Calculated properties

With HSE06, we obtain for HfSc2S4 (space group Cmmm, orthorhombic) a lowest q = 0 optical phonon frequency ν_opt (minus sign if imaginary) of 101.2 1/cm.
Calculations on AlPd8Fe2 (space group C2/m, monoclinic) with r²SCAN with spin–orbit coupling yield a magnetocrystalline anisotropy constant of 0.60 MJ/m³, a magnetocrystalline energy of 0.30 meV per magnetic atom, a μ₀H_K of 2.5 T, a magnetic hardness parameter κ of 1.45, a theoretical maximum energy product of 72 kJ/m³ and a spin magnetization μ₀M of 0.60 T.
With r2SCAN, we obtain for NpTbRb2O6 (space group Fm-3m, cubic) a distance between the nearest neptunium and oxygen atoms of 2.02 Å, a distance between the nearest terbium and oxygen atoms of 2.29 Å and a distance between the nearest rubidium and oxygen atoms of 3.05 Å.
With r2SCAN, we obtain for KPtP2O8 (space group P-3, trigonal) a Pt-site μ_spin magnitude (incl. SOC) of 0.15 Bohr magnetons and a total spin magnetic moment with spin-orbit coupling of 0.65 μB per formula unit.
With r2SCAN, we obtain for CaAgK2F6 (space group P4/mmm, tetragonal) a distance between the nearest silver and fluorine atoms of 2.13 Å, a distance between the nearest calcium and fluorine atoms of 2.20 Å and a distance between the nearest potassium and fluorine atoms of 3.00 Å.
Calculations on NbSeBr3 (space group P2/c) with r²SCAN with spin–orbit coupling (remark: The undoped crystal's own electrons and holes change the coefficient by 10 μV/K or more up to 10¹⁹ per cm³ at 900 K, and the second set's often at heavier doping and lower temperature too. Those values hang on the gap, and on giving electrons and holes the same relaxation time. r2SCAN usually makes a gap too narrow. HSE06 gives these bands a gap of 1.68 eV) yield an intrinsic S(600 K) along the σ_max axis of -530 uV/K, an intrinsic S(900 K) along the σ_max axis of -391 uV/K, a zero-doping Seebeck coefficient at 600 K in the second most conductive principal direction of 484 uV/K and a zero-doping Seebeck coefficient at 900 K in the second most conductive principal direction of 276 uV/K.
With r2SCAN, we obtain for octalithium stannate (space group R-3, rhombohedral) (T = 300 K) a lattice thermal conductivity along the a axis within a single 100 nm grain of 4.0 W/(m K), a lattice contribution to the thermal conductivity along b within one grain of size 100 nm of 4.0 W/(m K) and a c-axis lattice thermal conductivity of a single 100 nm grain of 4.6 W/(m K).
Calculations on HgSiPH (space group P3m1, trigonal) with r²SCAN+rVV10 yield a DOS-weighted average of E − E_VBM over occupied H 1s states of -5.22 eV.
Calculations on HfPdF6 (space group Fm-3m, cubic) with r2SCAN yield a relative change in magnetic moment per unit volumetric strain, (dM/M)/(dV/V) of 0.01 and a bulk modulus of 83.3 GPa.
Calculations on BaZr(BO3)2 (space group R-3) with r2SCAN yield an rms displacement of B along one axis at 0 K of 5.4 pm, an rms displacement of B along one axis at 300 K of 8.8 pm, an rms displacement of O along one axis at 0 K of 6.4 pm, an rms displacement of O along one axis at 300 K of 12.1 pm, an rms displacement of Zr along one axis at 0 K of 3.5 pm and an rms displacement of Zr along one axis at 300 K of 7.9 pm.
Calculations on Sc3ZrO6 (space group P21/m) (at 600 K) with r2SCAN (remark: metallic, and in good metals electrons carry most of the heat; the lattice part leaves out scattering by electrons, so may be too high) yield a lattice thermal conductivity along the a axis within a single 100 nm grain of 3.0 W/(m K), a lattice contribution to the thermal conductivity along b within one grain of size 100 nm of 5.5 W/(m K) and a c-axis lattice thermal conductivity of a single 100 nm grain of 3.6 W/(m K).
With r²SCAN+rVV10, we obtain for 2H-lead iodide (space group P-3m1, trigonal) (T = 300 K) a median mean free path (MFP) of heat-conducting phonons of 13 nm, a thermal-conductivity-weighted median phonon group velocity of 1.1 km/s and a median lifetime of the phonons responsible for heat conduction of 11 ps.